{"formula": "Cd3Pd", "sg": "No. 194", "xc": "PET-OMat-S (machine-learned potential)", "cell volume V (8 atoms) [Å³]": 166.6}
{"formula": "Ga4Se3S", "sg": "P63mc", "xc": "r²SCAN+D3(BJ)", "cell volume V [Å³]": 379.8, "number of formula units Z": 2}
{"formula": "Mg2STe", "sg": "Fdd2", "xc": "r²SCAN", "cell volume V [Å³]": 882.6, "number of formula units Z": 8}
{"formula": "Ag2AuBi", "sg": "F-43m", "xc": "PBEsol", "cell volume V (Z = 4) [Å³]": 319.9}
{"formula": "SiW2", "sg": "No. 123", "xc": "r²SCAN", "cell volume V (Z = 4) [Å³]": 176.3, "volume per atom [Å³]": 14.69}
{"formula": "AgInMgS3", "sg": "No. 8", "xc": "r²SCAN+rVV10", "cell volume V [Å³]": 283.8, "number of atoms in the cell": 12}
{"formula": "GePtTe", "sg": "No. 198", "xc": "r²SCAN+rVV10", "cell volume V (Z = 4) [Å³]": 247.1}
{"formula": "InLaO4Sr", "sg": "No. 107", "xc": "PBEsol", "cell volume V (Z = 2) [Å³]": 211.3}
{"formula": "Mn3NaTe6", "sg": "No. 164", "xc": "r²SCAN+rVV10", "cell volume V [Å³]": 262.1, "number of formula units Z": 1}
{"formula": "Pb5S2Se3", "sg": "I4/mmm", "xc": "PBEsol", "cell volume V (20 atoms) [Å³]": 547.0}
{"formula": "InMg2Rh3", "sg": "No. 123", "xc": "PBEsol", "cell volume V (Z = 1) [Å³]": 91.04, "volume per atom [Å³]": 15.17}
{"formula": "PtTe", "sg": "No. 166", "xc": "r²SCAN", "cell volume V (hexagonal axes, 12 atoms) [Å³]": 295.3}
{"formula": "Al2Cu2TiZr", "sg": "No. 122", "xc": "r²SCAN", "cell volume V [Å³]": 410.9, "number of atoms in the cell": 24, "volume per atom [Å³]": 17.12}
{"formula": "cubic Laves phase Al2Y", "xc": "PBEsol", "cell volume V (Z = 8) [Å³]": 475.9, "volume per atom [Å³]": 19.83}
{"formula": "Cu2PtRh", "sg": "No. 139", "xc": "PBE", "cell volume V [Å³]": 108.5, "number of atoms in the cell": 8, "volume per atom [Å³]": 13.57}
{"formula": "Ag4F2Te", "sg": "No. 139", "xc": "rev-vdW-DF2", "cell volume V (Z = 2) [Å³]": 329.8}
{"formula": "ε-H2Ti", "xc": "PBEsol", "cell volume V (6 atoms) [Å³]": 41.75}
{"formula": "CoF5Tl2", "sg": "No. 63", "xc": "PBE+U", "cell volume V (32 atoms) [Å³]": 634.6}
{"formula": "Mg6CuAl", "sg": "Amm2", "xc": "LDA", "cell volume V [Å³]": 300.4, "number of formula units Z": 2}
{"formula": "Ca3CrN3", "sg": "No. 63", "xc": "PET-OMat-S (machine-learned potential)", "cell volume V (Z = 4) [Å³]": 436.9}
{"formula": "BN2Sc", "sg": "No. 156", "xc": "rev-vdW-DF2", "cell volume V (8 atoms) [Å³]": 74.13}
{"formula": "KZr3C2O2", "sg": "R-3m", "xc": "r²SCAN", "cell volume V (hexagonal axes, 24 atoms) [Å³]": 329.5}
{"formula": "Zn4SiGe3O12", "sg": "Cm", "xc": "rigid-ion Morse (force field)", "cell volume V [Å³]": 537.2, "number of formula units Z": 2, "volume per atom [Å³]": 13.43}
{"formula": "SbTbTe", "sg": "No. 62", "xc": "r²SCAN", "cell volume V [Å³]": 340.7, "number of atoms in the cell": 12}